Ba₄InI₂Br (No. 10); r2SCAN+rVV10; reflectivity for light of wavelength 450 nm: 18 %; reflectivity for light of wavelength 550 nm: 24 %; reflectivity for light of wavelength 633 nm: 25 %; reflectivity for light of wavelength 650 nm: 27 %
BaLaNi2Sb2 (P-3m1); r2SCAN+rVV10; reflectivity for light of wavelength 450 nm: 28 %; reflectivity for light of wavelength 550 nm: 29 %; reflectivity for light of wavelength 633 nm: 43 %; reflectivity for light of wavelength 650 nm: 45 %
lead telluride (Pb₈Te) (No. 139); r²SCAN; reflectivity for light of wavelength 450 nm: 71 %; reflectivity for light of wavelength 550 nm: 67 %; reflectivity for light of wavelength 633 nm: 69 %; reflectivity for light of wavelength 650 nm: 70 %
Au₃In intermetallic (No. 139); r²SCAN; reflectivity for light of wavelength 450 nm: 67 %; reflectivity for light of wavelength 550 nm: 74 %; reflectivity for light of wavelength 633 nm: 78 %; reflectivity for light of wavelength 650 nm: 79 %
Y₄CO₃ (No. 13); r²SCAN; reflectivity for light of wavelength 450 nm: 13 %; reflectivity for light of wavelength 550 nm: 35 %; reflectivity for light of wavelength 633 nm: 78 %; reflectivity for light of wavelength 650 nm: 80 %
TiCoPtCu (Pmmm); r²SCAN; reflectivity for light of wavelength 450 nm: 63 %; reflectivity for light of wavelength 550 nm: 66 %; reflectivity for light of wavelength 633 nm: 65 %; reflectivity for light of wavelength 650 nm: 65 %
RhIn6Sb2 (P-62m); r2SCAN+rVV10; reflectivity for light of wavelength 450 nm: 65 %; reflectivity for light of wavelength 550 nm: 69 %; reflectivity for light of wavelength 633 nm: 70 %; reflectivity for light of wavelength 650 nm: 70 %
Sr2AgSn2 (C2/m); r²SCAN; reflectivity for light of wavelength 450 nm: 49 %; reflectivity for light of wavelength 550 nm: 46 %; reflectivity for light of wavelength 633 nm: 45 %; reflectivity for light of wavelength 650 nm: 45 %
MgPd₃In₂ intermetallic (No. 164); r²SCAN; reflectivity for light of wavelength 450 nm: 31 %; reflectivity for light of wavelength 550 nm: 49 %; reflectivity for light of wavelength 633 nm: 78 %; reflectivity for light of wavelength 650 nm: 82 %
Nb3WB4 (Pm); r²SCAN; reflectivity for light of wavelength 450 nm: 49 %; reflectivity for light of wavelength 550 nm: 51 %; reflectivity for light of wavelength 633 nm: 52 %; reflectivity for light of wavelength 650 nm: 52 %
LuPdSn (P-62m); r²SCAN; reflectivity for light of wavelength 450 nm: 43 %; reflectivity for light of wavelength 550 nm: 49 %; reflectivity for light of wavelength 633 nm: 60 %; reflectivity for light of wavelength 650 nm: 61 %
ZrPd5Pt6 (Immm); r²SCAN; reflectivity for light of wavelength 450 nm: 63 %; reflectivity for light of wavelength 550 nm: 65 %; reflectivity for light of wavelength 633 nm: 66 %; reflectivity for light of wavelength 650 nm: 67 %
YRhGa₃ intermetallic (No. 221); r²SCAN; reflectivity for light of wavelength 450 nm: 51 %; reflectivity for light of wavelength 550 nm: 53 %; reflectivity for light of wavelength 633 nm: 49 %; reflectivity for light of wavelength 650 nm: 48 %
Sc₆Ag₅Zn intermetallic (No. 71); r²SCAN; reflectivity for light of wavelength 450 nm: 40 %; reflectivity for light of wavelength 550 nm: 34 %; reflectivity for light of wavelength 633 nm: 43 %; reflectivity for light of wavelength 650 nm: 45 %
Zr₅CP₃ (No. 193); r²SCAN; reflectivity for light of wavelength 450 nm: 47 %; reflectivity for light of wavelength 550 nm: 54 %; reflectivity for light of wavelength 633 nm: 56 %; reflectivity for light of wavelength 650 nm: 56 %
CaMg2Ga6 (Immm); r²SCAN; reflectivity for light of wavelength 450 nm: 63 %; reflectivity for light of wavelength 550 nm: 62 %; reflectivity for light of wavelength 633 nm: 60 %; reflectivity for light of wavelength 650 nm: 60 %
Ca₃Cu₂Sn₄ intermetallic (No. 12); r²SCAN; reflectivity for light of wavelength 450 nm: 52 %; reflectivity for light of wavelength 550 nm: 47 %; reflectivity for light of wavelength 633 nm: 48 %; reflectivity for light of wavelength 650 nm: 47 %
Rh3AuZn4 (Pmmm); r²SCAN; reflectivity for light of wavelength 450 nm: 53 %; reflectivity for light of wavelength 550 nm: 56 %; reflectivity for light of wavelength 633 nm: 56 %; reflectivity for light of wavelength 650 nm: 57 %
Pd3Se (Cmcm); r²SCAN; reflectivity for light of wavelength 450 nm: 53 %; reflectivity for light of wavelength 550 nm: 57 %; reflectivity for light of wavelength 633 nm: 55 %; reflectivity for light of wavelength 650 nm: 55 %
Mg6Au10Zn (P-31m); r²SCAN; reflectivity for light of wavelength 450 nm: 75 %; reflectivity for light of wavelength 550 nm: 79 %; reflectivity for light of wavelength 633 nm: 83 %; reflectivity for light of wavelength 650 nm: 84 %
Ba₃Ga₂Sn₇ intermetallic (No. 10); r²SCAN; reflectivity for light of wavelength 450 nm: 56 %; reflectivity for light of wavelength 550 nm: 60 %; reflectivity for light of wavelength 633 nm: 60 %; reflectivity for light of wavelength 650 nm: 60 %
zinc cobalt selenide (ZnCo₄Se₈) (No. 216); r²SCAN; reflectivity for light of wavelength 450 nm: 37 %; reflectivity for light of wavelength 550 nm: 41 %; reflectivity for light of wavelength 633 nm: 42 %; reflectivity for light of wavelength 650 nm: 41 %
SrCaLa₂Ir intermetallic (No. 123); r²SCAN; reflectivity for light of wavelength 450 nm: 46 %; reflectivity for light of wavelength 550 nm: 56 %; reflectivity for light of wavelength 633 nm: 53 %; reflectivity for light of wavelength 650 nm: 52 %
Sr₃Ir₂Ga₉ intermetallic (No. 71); r²SCAN; reflectivity for light of wavelength 450 nm: 49 %; reflectivity for light of wavelength 550 nm: 52 %; reflectivity for light of wavelength 633 nm: 54 %; reflectivity for light of wavelength 650 nm: 54 %
SrRhBi3 (Pmn21); r2SCAN+rVV10; reflectivity for light of wavelength 450 nm: 50 %; reflectivity for light of wavelength 550 nm: 51 %; reflectivity for light of wavelength 633 nm: 52 %; reflectivity for light of wavelength 650 nm: 52 %
thallium palladium selenide (Tl₂PdSe₂) (No. 55); r2SCAN+rVV10; reflectivity for light of wavelength 450 nm: 42 %; reflectivity for light of wavelength 550 nm: 42 %; reflectivity for light of wavelength 633 nm: 47 %; reflectivity for light of wavelength 650 nm: 49 %
LaIn₂Bi intermetallic (No. 123); r2SCAN+rVV10; reflectivity for light of wavelength 450 nm: 60 %; reflectivity for light of wavelength 550 nm: 63 %; reflectivity for light of wavelength 633 nm: 73 %; reflectivity for light of wavelength 650 nm: 73 %
MgPtIn₄ intermetallic (No. 63); r²SCAN; reflectivity for light of wavelength 450 nm: 73 %; reflectivity for light of wavelength 550 nm: 73 %; reflectivity for light of wavelength 633 nm: 71 %; reflectivity for light of wavelength 650 nm: 71 %
BaPt₅Ga₃ intermetallic (No. 63); r²SCAN; reflectivity for light of wavelength 450 nm: 52 %; reflectivity for light of wavelength 550 nm: 55 %; reflectivity for light of wavelength 633 nm: 55 %; reflectivity for light of wavelength 650 nm: 55 %
Mg2Zn5 (Ibam); r²SCAN; reflectivity for light of wavelength 450 nm: 81 %; reflectivity for light of wavelength 550 nm: 81 %; reflectivity for light of wavelength 633 nm: 78 %; reflectivity for light of wavelength 650 nm: 78 %
Sc₈Ge₃Se₄S (No. 166); r²SCAN; reflectivity for light of wavelength 450 nm: 36 %; reflectivity for light of wavelength 550 nm: 39 %; reflectivity for light of wavelength 633 nm: 41 %; reflectivity for light of wavelength 650 nm: 41 %
HfIrPdGa intermetallic (No. 216); r²SCAN; reflectivity for light of wavelength 450 nm: 40 %; reflectivity for light of wavelength 550 nm: 44 %; reflectivity for light of wavelength 633 nm: 34 %; reflectivity for light of wavelength 650 nm: 33 %